Calculated properties

## orthorhombic ordered ZrSn$_{1.5}$Si$_{0.5}$ (#51)
the bands' velocities (r2SCAN, with PBEsol's spin-orbit correction) results
r2SCAN plasma energy including any spin-orbit correction: 2.96 eV